Crystal & Symmetry & Case & Theory & Remark & Result \\
\hline
amorphous Ge22In13Se65 & - & - & r²SCAN+rVV10 & a learned potential made the glass; its conductivities tend to be high & 300 K min. thermal conductivity (Cahill-Pohl) 0.29 W m⁻¹ K⁻¹; high-temperature minimum thermal conductivity (Cahill model) 0.30 W m⁻¹ K⁻¹; longitudinal sound velocity 2.44 km s⁻¹; shear wave speed 1.32 km s⁻¹ \\
Ti2VC3 & P-3m1 & - & DFT-r2SCAN & - & shear modulus G 212 GPa; modulus of elasticity in tension 508 GPa \\
In4P3Bi & P-43m & - & DFT-HSE06 & - & calculated E_g 0.26 eV \\
Rb4AuBr3 & Cmmm & - & r²SCAN+D4 & - & atomic volume 41.2 Å^3/atom \\
Ag3P11 & Cm & -1% biaxial strain in the (100) plane & r²SCANh & - & lowest photon energy hν with α ≥ 10 μm⁻¹ 2.390 eV; reflectance at 589 nm 34.41 %; refractive index at 589 nm 3.832; Im(ñ) at 589 nm 0.152; refractive index at 193 nm 1.940; Im(ñ) at 193 nm 2.345 \\
La2Mg4FeCu & Amm2 & - & DFT-r2SCAN & - & worst-axis ρ_0λ 35.8 ×10⁻¹⁶ Ω m²; spin polarization of the current 20 % \\
MnGeS3 & P21/c & - & DFT-r2SCAN & - & magnetic transition temperature from mean-field theory (MFT) 365 K; Weiss constant θ -501 K \\
LaMg3Zn3 & P63/m & - & DFT-r2SCAN & - & interband part of Im ε(ω) at a photon energy of 0.5 eV 100; interband part of Im ε(ω) at a photon energy of 0.75 eV 66; interband part of Im ε(ω) at a photon energy of 1 eV 53; interband part of Im ε(ω) at a photon energy of 1.25 eV 42; interband part of Im ε(ω) at a photon energy of 1.5 eV 38; interband part of Im ε(ω) at a photon energy of 2 eV 23 \\
La2Zr2O7 & Fd-3m & inner-shell 3d electrons of La atoms, reference: fcc lanthanum, in space group 225 & DFT-r2SCAN & - & initial-state contribution to the core-level shift -3.50 eV \\
NaGaSTe & P-3m1 & - & r²SCAN+D3(BJ) & - & lowest ω_opt(Γ) (< 0 if imaginary) -30.49 cm⁻¹ \\
SrSn2Sb2 & R-3m & - & DFT-r2SCAN & - & total magnetic moment per atom 0.00 μB/atom \\
BaFe2(P2O7)2 & P-1 & (001) surface, ending in half a plane of Ba over O, from the bulk band edges & DFT-HSE06 & - & CBM depth below vacuum 4.70 eV \\